{"formula": "2D heterostructure BN/HfSSe", "xc": "r²SCAN+rVV10 with HSE06 band edges", "conduction band lineup (BN measured from HfSSe) [eV]": 3.74}
{"formula": "LiHgPaCl6", "sg": "P-31c", "xc": "r²SCAN+rVV10", "occupied Cl 3p band center relative to the valence band maximum [eV]": -3.03}
{"formula": "GeSb2Te4", "sg": "R3m, No. 160", "case": "2D sheet, 1-layer", "xc": "r²SCAN+rVV10", "remark": "doubtful: two programs disagree under rev-vdW-DF2", "cleavage energy E_cl [J m-2]": 0.3}
{"formula": "La3NpO6Cl3", "sg": "P6_3/m, No. 176", "xc": "r²SCAN+U", "magnetization M [μB/atom]": 0.0}